DFT results

Within r2SCAN, Mn2Si in P-62m is found to have a net moment of 2.00 μB/atom.
Within r2SCAN, wurtzite AlP (calculated at 300 K) is found to have a lattice thermal conductivity of 96 W/(m K), an isotopically pure lattice thermal conductivity of 96 W/(m K), a lattice thermal conductivity in 100 nm grains of 33 W/(m K), a lattice thermal diffusivity of 58 mm²/s, an isochoric heat capacity of 1.66 MJ/(m³ K) and a heat capacity weighted anharmonic linewidth percent of frequency of 0.29. As measured, AlP (cubic, F-43m) has a thermal conductivity of 92 W/(m K).
Within SevenNet-0 (machine-learned potential), ZrAuCu2Ni2 in Imm2 is found to have a volume of 13.8 Å³/atom.
Pd2Au3In3 in P-62m was studied in HSE06 (remark: without LO-TO splitting), where its top optical phonon equals 185 cm-1.
The neutral indium vacancy (VIn) (site 2 of 3) in In4Bi3 in R-3 (28-atom simulation cell) was studied in r2SCAN, where its density of states within about 0.4 eV of the Fermi level equals 0.383 states/eV per atom.
The (001) surface of Fe2MnGa in I4/mmm was studied in r2SCAN, where its surface energy equals 1.63 J/m2.
Within r2SCAN, LaCo2Cu2Ag in Cmmm is found to have a density of 8.40 g/cm³, a cohesive energy of 4.01 eV/atom and a states at Fermi level of 0.438 per eV per atom.
A dilute Ni solute in AlB2-type ScB2 in P6/mmm was studied in r2SCAN (remark: it replaces Sc), where its heat of solution at saturation equals 1.53 eV and its change of volume equals -6.7 Å³ per solute atom.